PET-MAD-S 1.6 (machine-learned potential) predicts that As3AlN3Sb (space group Cm) has a softest optical mode frequency at q = 0 (negative if unstable) of -215.8 cm-1. r2SCAN gives Co4Ni4Pt5 (space group I4/m) a density of electronic states at εF of 0.66 per eV per atom. r2SCAN gives LaZn4 (space group I4/mmm) an electron occupation of the 5d subshell per lanthanum atom of 2.9, an occupied La 5d band centre relative to EF of -1.80 eV, an electron occupation of the 4f subshell per lanthanum atom of 0.2, an occupied La 4f band centre relative to EF of -1.35 eV, an electron occupation of the 3d subshell per zinc atom of 10 and an occupied Zn 3d band centre relative to EF of -7.25 eV. r2SCAN predicts that Y4HfRh5 (space group P4/mmm) (+1.5% uniaxial strain along [001]) (remark: doubtful) has an E_strained − E_unstrained of 2.188 meV atom⁻¹. r2SCAN+U shifted to the HSE06 gap gives Mg14ZnCrO16 (space group Pmmm) a real part of the refractive index for E ∥ a at 589 nm of 1.85, a refractive index for 589 nm light polarised parallel to the b-axis of 1.74 and a refractive index nc at 589 nm of 1.74. r2SCAN predicts that Sn2F3I (space group Cmcm) has a softest optical mode frequency at q = 0 (negative if unstable) of -39.50 cm-1, an average electronic part of the relative permittivity of 4.570 and a directionally averaged long-wavelength refractive index of 2.138. r2SCAN predicts that antiperovskite Y3TlC has an electric field gradient (EFG) Vzz at yttrium nuclei of -22.4 ×10²¹ V/m², a (Vxx − Vyy)/Vzz at the Y site of 0.00, an electric field gradient (EFG) Vzz at thallium nuclei of 0.00 ×10²¹ V/m² and an electric field gradient (EFG) Vzz at carbon nuclei of 0.00 ×10²¹ V/m². r2SCAN+rVV10 predicts that C3H6CrN2O6 (space group P2_1/m) (-2.25% biaxial strain in the (001) plane, other dimensions held) has a calculated Eg (direct) of 1.571 eV. HSE06 predicts that MnS3O9 (space group Cc) has a maximum absolute local magnetic moment on Mn (atomic-sphere integration) of 4.24 μB. r2SCAN predicts that SrGaAsO (space group P63mc) (at 600 K) has a median mean free path of heat-carrying phonons of 13 nm, a thermal-conductivity-weighted median phonon group velocity of 2.3 km/s and a median τ of heat-carrying phonons of 5.7 ps. r2SCAN+rVV10 with HSE06 band edges gives tetragonal PdSe(110) on top of monoclinic HgCdO2(11-1) a ΔEv (film relative to the substrate) of 0.49 eV and a ΔEc (film relative to the substrate) of -0.45 eV. r2SCAN+U gives Fe2WO6 (space group Pbcn) (at 300 K) a cubic anharmonic force as a percentage of the harmonic force at classical thermal displacements of 15, a 4ph percentage of the scattering rate of heat-carrying modes of 6 and a Wigner coherence term as a percentage of total κL of 13. HSE06 with spin–orbit coupling predicts that p-type transport in 2H-tungsten disulfide has a maximum S²σ/τ at room temperature for abs(S) ≥ 100 μV/K of 3.1 ×10¹⁰ W/(m K² s), a maximum S²σ/τ at 600 K for abs(S) ≥ 100 μV/K of 10 ×10¹⁰ W/(m K² s) and a maximum S²σ/τ at 900 K for abs(S) ≥ 100 μV/K of 25 ×10¹⁰ W/(m K² s). r2SCAN gives CsK2NpO5 (space group Immm) an electron density-of-states effective mass of 36 m_0, an effective density of states in the conduction band at room temperature of 5.4e+21 cm⁻³, an energy of the next conduction band above the lowest one of 0.64 eV, a hole effective mass mh* of 4.0 m_0, an effective hole mass for density of states calculations of 5.0 m_0 and a valence-band effective DOS at room temperature of 2.8e+20 cm⁻³. r2SCAN predicts that Sr2InNbO6 (space group C2/m) has a bulk modulus B0 of 159 GPa. r2SCAN+U+rVV10 gives K2LiTiBr6 (space group P21/c) a volume of 28.1 A^3/atom. r2SCAN+rVV10 predicts that Ba2YS3 (space group P-3m1) has a wavelength of the dip in reflectivity of 630 nm and a minimum reflectance of the dip of 2 %. r2SCAN+rVV10 gives ZrSeS (space group Pmn21) a ratio of bulk to shear moduli (K/G) of 1.71, a longitudinal acoustic velocity of 3.68 km/s, a transverse wave speed cT of 2.11 km/s, a Debye-averaged speed of sound of 2.34 km/s, a Debye temperature (ΘD) of 240 K and a minimum lattice thermal conductivity κ_min of 0.52 W m⁻¹ K⁻¹. RPBE against the same mixture relaxed again gives Ca2YSe (space group P4/nmm) (compare: mixture) a ΔE_RPBE vs. competing-phase mixture of 148 meV atom⁻¹. HSE06 gives PaBO4 (space group I4_1/amd) (temperature: 300) a c-axis κl at room temperature obtained by solving the BTE at the HSE06 level of 15.12 W m⁻¹ K⁻¹. r2SCAN gives MgRh3B (space group Amm2) a lattice constant a of 2.889 Å, a b-axis lattice constant of 5.601 Å and a c-axis lattice parameter of 8.164 Å. r2SCAN predicts that Ti12Al3Ge (space group Pmmm) has a Ti 3d projected DOS at the Fermi level (states/eV per Ti atom) of 1.11, an Al 3p projected DOS at the Fermi level (states/eV per Al atom) of 0.28, a Ge 4s projected DOS at the Fermi level (states/eV per Ge atom) of 0.017 and a Ge 4p projected DOS at the Fermi level (states/eV per Ge atom) of 0.16. r2SCAN+rVV10 gives Rb3SmP2S8 (space group P2_1) a nearest-neighbour P–S distance of 2.01 Å, a nearest-neighbour Sm–S distance of 2.85 Å and a nearest-neighbour Rb–S distance of 3.27 Å. r2SCAN predicts that PdIr2F9 (space group P321) has a bulk modulus B0 of 37 GPa.